crystal, symmetry, method, remark, net magnetic moment per formula unit [μB]
rhombohedral As2 Ca1 U1, "R3̄m, no. 166", r²SCAN+rVV10, -, 0.00
trigonal Ni2 S1 Se1, "P3m1, no. 156", r²SCAN, -, 0.00
Hf2TaN, R-3m, r²SCAN, -, 0.00
K2HgGeSe4, I-42m, r²SCAN, -, 0.00
Ba3TaNbCrO9, P3m1, GGA-PBEsol, another spin order may be lower, 2.00
orthorhombic Au4 Pt2 Rh3, "Fmm2, no. 42", r²SCAN, another spin order may be lower, 3.47
orthorhombic Ga2 Hf1 In1, "Cmcm, no. 63", r²SCAN, -, 0.00
monoclinic Cu2 Se1 Sn1 Te3 Zn1, "Cm, no. 8", HSE, -, 0.00
rhombohedral Cl6 Mo1 Zn1, "R3̄, no. 148", N12, another spin order may be lower, 2.0
Ba3HfTi2O9, P-3m1, r²SCAN, -, 0.00
monoclinic La7 O24 Sc8 Y1, "Cm, no. 8", HSE, -, 0.00
orthorhombic Cd1 Hg1 Te2, "Pmc2₁, no. 26", r²SCAN+rVV10, -, 0.00
tetragonal Er1 Ga5 Pd1, "P4/mmm, no. 123", r²SCAN, 4f moments left out, 0.00
monoclinic Fe7 Li4 O12, "P2₁, no. 4", r²SCAN+U, -, 0.00
CsTlO, C2/m, r²SCAN+rVV10, -, 0.00
La2Ru2Cd, P4/mbm, r²SCAN, -, 0.71